DFT results

[r²SCAN] Ru2NiAl3 (space group P-3m1): lowest zone-center optical phonon frequency (negative if imaginary) = 196.3 cm^-1
[PBEsol] ordered Zn0.25Hg0.75Se (space group Amm2, #38): lowest zone-center optical phonon frequency (negative if imaginary) = 14.04 cm^-1
[rVV10] SnBrI3 (space group P21, #4), at p = 1 GPa: lowest zone-center optical phonon frequency (negative if imaginary) = 16.64 cm^-1
[PBEsol] Mg3SeTe2 (space group I-4m2, #119): lowest zone-center optical phonon frequency (negative if imaginary) = 46.03 cm^-1, average ε_∞ = 5.385, polarization-averaged long-wavelength refractive index = 2.321, birefringence (n_e − n_o) = 0.008
[r²SCAN+D3(BJ)] Mg3AlGaSe6 (space group R3m, #160): lowest zone-center optical phonon frequency (negative if imaginary) = 23.69 cm^-1
[PET-OMat-S (machine-learned potential)] NiAg2 (space group I4/mmm): lowest zone-center optical phonon frequency (negative if imaginary) = 102.8 cm^-1
[r²SCAN] wurtzite BeS, at p = 4.5 GPa: lowest zone-center optical phonon frequency (negative if imaginary) = 163.8 cm^-1, average lattice thermal conductivity at 300 K = 165.5 W m-1 K-1, κ_L perpendicular to c at 300 K = 168.2 W m-1 K-1, c-axis lattice thermal conductivity at 300 K = 160.0 W m-1 K-1, directionally averaged lattice thermal conductivity at 300 K without isotope scattering = 179.4 W m-1 K-1
[PBEsol] WRu2Si (space group P4/mmm): lowest zone-center optical phonon frequency (negative if imaginary) = 137.8 cm^-1
[r²SCAN] TiTe3 (space group P4/mmm): lowest zone-center optical phonon frequency (negative if imaginary) = 58.74 cm^-1
[PET-MAD-S 1.6+D3(BJ) (machine-learned potential)] BiSAt (space group P21/m, #11) (remark: doubtful: it relaxed to a cell whose proportions differ from the given one's by over 8%): lowest zone-center optical phonon frequency (negative if imaginary) = 37.55 cm^-1
[rev-vdW-DF2] CrO (space group P42/mmc, #131) (remark: not the ground state): lowest zone-center optical phonon frequency (negative if imaginary) = 200.9 cm^-1
[r²SCAN] ordered ScTe0.5S0.5 (space group R3m, #160), +1% biaxial strain parallel to (11-20): lowest zone-center optical phonon frequency (negative if imaginary) = 136.4 cm^-1
[PBEsol] LiCu2SbS4 (space group I-42m, #121), in the LiCu2BiS4 lattice: lowest zone-center optical phonon frequency (negative if imaginary) = 76.09 cm^-1
[PBEsol] ordered In0.5Al0.25Ga0.25Se (space group C2, #5): lowest zone-center optical phonon frequency (negative if imaginary) = -26.17 cm^-1
[PET-OMat-S (machine-learned potential)] rocksaline MgMoN2: lowest zone-center optical phonon frequency (negative if imaginary) = 113.6 cm^-1, average lattice thermal conductivity at 300 K = 51.23 W m-1 K-1, κ_L perpendicular to c at 300 K = 63.76 W m-1 K-1, c-axis lattice thermal conductivity at 300 K = 26.16 W m-1 K-1, directionally averaged lattice thermal conductivity at 300 K without isotope scattering = 61.64 W m-1 K-1
[PBEsol] Rb2NaTa3O9 (space group P-3m1, #164): lowest zone-center optical phonon frequency (negative if imaginary) = -62.23 cm^-1, average ε_∞ = 5.557, polarization-averaged long-wavelength refractive index = 2.357, birefringence (n_e − n_o) = -0.002